- ferroelectric lithium tantalate, Hf_Li: r2SCAN with HSE06 band edges (remark: further charges may be stable) (3+/2+) CTL above the VBM 4.86 eV, (3+/2+) CTL below the CBM 0.52 eV
- In3Ca9O2 [C2/m, no. 12]: r2SCAN heat of formation -1.22 eV/atom
- CdSr(110) surface [Pm-3m, no. 221]: r2SCAN E_vac − EF 2.84 eV
- Cu2CdGeSe3S [Cm], Ge vacancy: r2SCAN with HSE06 band edges zero-phonon line energy E_ZPL for capture of an electron by the defect with charge +2 0.57 eV, Franck-Condon shift dFC for capture of an electron by a center of charge +2 0.21 eV, ⟨ħω⟩ (e⁻ capture, initial q = +2) 18 meV, lower-bound Huang-Rhys factor for capture of an electron by the defect with charge +2 11.4, classical barrier for nonradiative electron capture in the +2 charge state 0.16 eV, free-to-bound emission peak (radiative electron capture, initial q = +2) 0.36 eV